| Formula | Symmetry | Method | Poisson ratio | Crystallographic density D_x [g/cm3] | Bulk modulus B [GPa] | v_l [km/s] |
|---|---|---|---|---|---|---|
| LaPdZnGe2 | I-4m2 | r2SCAN | 0.30 | 7.83 | 101 | 4.57 |